Crystal  Symmetry  Functional  Result
Ba₃Sc₂O₅S  P4/mmm, tetragonal  DFT (r2SCAN)  rms atomic displacement of barium per Cartesian direction at 298 K 0.089 angstrom; rms atomic displacement of scandium per Cartesian direction at 298 K 0.071 angstrom; rms atomic displacement of oxygen per Cartesian direction at 298 K 0.097 angstrom; rms atomic displacement of sulfur per Cartesian direction at 298 K 0.121 angstrom
Ca2(AsO4)Cl  Pbcm  DFT (r2SCAN)  rms atomic displacement of calcium per Cartesian direction at 298 K 0.090 angstrom; rms atomic displacement of arsenic per Cartesian direction at 298 K 0.070 angstrom; rms atomic displacement of oxygen per Cartesian direction at 298 K 0.097 angstrom; rms atomic displacement of chlorine per Cartesian direction at 298 K 0.122 angstrom
rocksalt SrO  Fm-3m, cubic  DFT (r2SCAN)  rms atomic displacement of strontium per Cartesian direction at 298 K 0.077 angstrom; rms atomic displacement of oxygen per Cartesian direction at 298 K 0.087 angstrom
Sr₃MgCoO₆  C2/c, monoclinic  r2SCAN+U  rms atomic displacement of strontium per Cartesian direction at 298 K 0.071 angstrom; rms atomic displacement of magnesium per Cartesian direction at 298 K 0.074 angstrom; rms atomic displacement of cobalt per Cartesian direction at 298 K 0.056 angstrom; rms atomic displacement of oxygen per Cartesian direction at 298 K 0.078 angstrom
Co₂TiSi  Fm-3m, cubic  DFT (r2SCAN)  rms atomic displacement of cobalt per Cartesian direction at 298 K 0.062 angstrom; rms atomic displacement of titanium per Cartesian direction at 298 K 0.056 angstrom; rms atomic displacement of silicon per Cartesian direction at 298 K 0.062 angstrom
SrSn₄Se₈  R-3m, rhombohedral  r2SCAN+rVV10  rms atomic displacement of strontium per Cartesian direction at 298 K 0.148 angstrom; rms atomic displacement of tin per Cartesian direction at 298 K 0.130 angstrom; rms atomic displacement of selenium per Cartesian direction at 298 K 0.133 angstrom
Cd₂ZnSe₃  Imm2, orthorhombic  r2SCAN+rVV10  rms atomic displacement of cadmium per Cartesian direction at 298 K 0.139 angstrom; rms atomic displacement of zinc per Cartesian direction at 298 K 0.127 angstrom; rms atomic displacement of selenium per Cartesian direction at 298 K 0.117 angstrom
NaZnP  P4/nmm, tetragonal  DFT (r2SCAN)  rms atomic displacement of sodium per Cartesian direction at 298 K 0.131 angstrom; rms atomic displacement of zinc per Cartesian direction at 298 K 0.104 angstrom; rms atomic displacement of phosphorus per Cartesian direction at 298 K 0.093 angstrom
La2MnTiO6  P21/c  r2SCAN+U  rms atomic displacement of lanthanum per Cartesian direction at 298 K 0.076 angstrom; rms atomic displacement of manganese per Cartesian direction at 298 K 0.072 angstrom; rms atomic displacement of titanium per Cartesian direction at 298 K 0.065 angstrom; rms atomic displacement of oxygen per Cartesian direction at 298 K 0.087 angstrom